Calculated properties

Task: estimate the r2SCAN meta-GGA result for Ba3Ca2Ge2N6 (space group C2/c).
Answer: r2SCAN band gap without spin-orbit coupling 1.97 eV

Task: estimate the r2SCAN meta-GGA result for Zn interstitial migration in rhombohedral yttrium oxyfluoride (space group R-3m, rhombohedral) (q = 0).
Answer: (0 0 1) in-plane migration barrier 0.87 eV and upper-bound migration barrier for 3D percolation 2.19 eV